formula & space group & case & functional & remark & result \\
\hline
NiCoCaSi$_{2}$ (100) surface & I-4m2 & 5.8 Å thin film & r2SCAN & - & work function 3.99 eV \\
PuGdCl$_{6}$ & C2 & - & HSE06 & - & calculated energy band gap 3.59 eV \\
Pb$_{4}$RaS$_{5}$ & Immm & - & r2SCAN+rVV10 & - & m*$_{h}$,b 0.25 m0; hole effective mass along the c axis 0.38 m0; a-axis hole effective mass 0.43 m0 \\
BiTeF & P3m1 & ε_[11-20] = -0.8%, uniaxial & LDA & doubtful: it relaxed to a cell whose proportions differ from the given one's by over 8% & wavenumber of the lowest-lying optical phonon at the Brillouin zone centre (negative if imaginary) 106.1 cm⁻¹ \\
AlInCdSe$_{4}$ & I-4 & - & PET-OMat-S (machine-learned potential) & - & formation energy from the elements -0.70 eV per atom \\
InHf$_{2}$Mg & P4/mmm & - & r2SCAN & - & average Bader volume per Mg atom 6.4 Å³; average Bader volume per Hf atom 23.6 Å³; average Bader volume per In atom 31.4 Å³ \\
weberite-type U$_{2}$Ba$_{2}$O$_{7}$ & - & - & r2SCAN+U & - & elastic modulus c$_{11}$ 208 GPa; elastic modulus c$_{12}$ 94.5 GPa; elastic modulus c$_{13}$ 64.0 GPa; elastic modulus c$_{22}$ 164 GPa; elastic modulus c$_{23}$ 75.9 GPa; elastic modulus c$_{33}$ 173 GPa \\
Hf3Zr3CuSb2 & P-62m & - & r2SCAN & - & imaginary part of the dielectric constant due to interband transitions at 3 eV 14; imaginary part of the dielectric constant due to interband transitions at 5 eV 9.2 \\